{"formula": "DyNbO4", "sg": "I41/a", "xc": "PBE0, of the electrons alone, at long wavelengths", "refractive index": 2.033, "linear birefringence": 0.059}
{"formula": "La4Ni2HfTiO12", "sg": "P-1, triclinic", "xc": "HSE06, on the structure from r²SCAN+U, of the electrons alone, at long wavelengths", "refractive index": 2.173, "linear birefringence": 0.050}